{"formula": "ordered Sn0.75Si0.25O2", "sg": "P3, No. 143", "xc": "DFT (PBEsol)", "remark": "doubtful: the cell and its end members may not have kept one structure", "formation energy referenced to the P6322 phases of SiO2 and SnO2 [meV per atom]": 10.36}